Simulation summary

With r2SCAN, we obtain for NiAuGa4 (space group P4/mmm) an imaginary part of the interband dielectric function at 3 eV of 18 and an imaginary part of the interband dielectric function at 5 eV of 6.3.
Calculations on holes in AgInGa4Te8 (space group C2) with r2SCAN + SOC (remark: The undoped crystal's own electrons and holes change the coefficient by 10 μV/K or more up to 10¹⁸ per cm³ at 600 K and up to 10¹⁹ at 900 K, and the second set's often at heavier doping and lower temperature too. Those values, of which some even have their sign reversed, hang on the gap, and on giving electrons and holes the same relaxation time. r2SCAN usually makes a gap too narrow. HSE06 gives these bands a gap of 0.75 eV) yield a largest ratio of power factor to scattering time at 300 K with a thermopower of at least 100 μV/K in magnitude of 6.5 ×10¹⁰ W/(m K² s).
With r2SCAN+rVV10, we obtain for Cu5Sn2Te7 (space group C2) an orbital-resolved DOS at E$_{F}$ for Cu 3d (eV⁻¹ per Cu atom) of 0.23, an orbital-resolved DOS at E$_{F}$ for Sn 5s (eV⁻¹ per Sn atom) of 0.013, an orbital-resolved DOS at E$_{F}$ for Sn 5p (eV⁻¹ per Sn atom) of 0.052, an orbital-resolved DOS at E$_{F}$ for Te 5s (eV⁻¹ per Te atom) of 0.007 and an orbital-resolved DOS at E$_{F}$ for Te 5p (eV⁻¹ per Te atom) of 0.35.
With HSE06, we obtain for monoclinic Mg$_{2}$NbN$_{3}$ (space group C2/m) a calculated energy band gap of 1.84 eV.
With MEAM (force field), we obtain for rhombohedral FeCoNi$_{3}$ (space group R3m) a Hill-averaged shear modulus G$_{H}$ of 81.41 GPa, a VRH Young's modulus of 214.7 GPa, an elastic stiffness c11 of 327.4 GPa, an elastic stiffness c12 of 139.1 GPa, an elastic stiffness c13 of 127.0 GPa and an elastic stiffness c33 of 331.9 GPa.
Calculations on tetragonal Ba$_{2}$Au$_{3}$In$_{4}$Bi (space group P-4m2) with r2SCAN yield an enthalpy of formation of -0.60 eV/atom.
With r2SCAN, we obtain for Sr2FeO3S (space group P4/nmm) an imaginary part of the interband dielectric function at 3 eV of 3.7 and an imaginary part of the interband dielectric function at 5 eV of 1.5.
With r2SCAN with HSE06's shift, we obtain for amorphous Si69Al20Zn11 oxide (remark: a learned potential made the glass) a calculated E$_{Tauc}$ of 5.756 eV and a real part of the refractive index at 633 nm of 1.546.
Calculations on the Te$_{\mathrm{S}}$ defect in orthorhombic LaAsS (space group Pnma) (1 of 8 replaced) with HSE06 yield a calculated HOMO-LUMO gap of 0.065 eV.
With r2SCAN, we obtain for a random substitutional alloy of Cu$_{0.625}$Ag$_{0.375}$GaS$_{2}$ (space group I-42d) an enthalpy of mixing of 13.1 meV per atom, an interaction parameter Ω of 0.223 eV per shared site, a density ρ of 4.52 g/cm3 and a departure of the cell volume from Vegard's law (positive if larger) of -0.1 %.
With r2SCAN with hybrid band edges, we obtain for amorphous Ho0.9Zr0.1O1.13N0.28 on GaN (remark: a learned potential made the glass; this method failed a lab check: barrier for electrons; 4f levels left out) a conduction band discontinuity ΔE$_{c}$ (positive if higher in Ho$_{0.9}$Zr$_{0.1}$O$_{1.13}$N$_{0.28}$) of 1.25 eV.
Calculations on Fm-3m Al(110) on I-42d CuAlSe2(110) with r2SCAN+rVV10 (remark: this method failed a lab check: work of separation) yield a W$_{sep}$ of 0.867 J/m2.
With r2SCAN+rVV10, we obtain for Cr2IrTe6 (space group C2/m) an exfoliation energy of 28.5 meV/Å², an energy of exfoliation of 124 meV per atom, an exfoliation energy of the unrelaxed monolayer of 38.4 meV/Å², a monolayer DOS at E$_{F}$ of 0.43 per eV per atom and a work function of the layer of 5.38 eV.
Calculations on tetragonal Ta$_{2}$S$_{8}$At (space group I422) with r2SCAN+rVV10 yield a D(E$_{F}$) with spin-orbit interaction of 0.25 per eV per atom.
With r2SCAN + SOC, we obtain for orthorhombic Li$_{3}$RhH$_{6}$ (space group Pnma) a valence-band spin splitting Δ$_{v}$ of 0.00 meV, a VB spin-splitting coefficient α of 0.00 eV Å, a spin splitting Δ$_{CB}$ of 0.00 meV and a coefficient α of the linear-in-k spin splitting in the conduction band of 0.00 eV Å.
Calculations on NaY(CO3)F2 (space group Pnma) with r2SCAN yield a sodium electric field gradient (V$_{zz}$) of -0.97 ×10²¹ V/m², an EFG asymmetry parameter η at the Na site of 0.93, a Na NQCC (absolute value) of 2.43 MHz, a highest-frequency Na NQR line of 1.38 MHz, an yttrium electric field gradient (V$_{zz}$) of 2.81 ×10²¹ V/m² and an EFG asymmetry parameter η at the Y site of 0.01.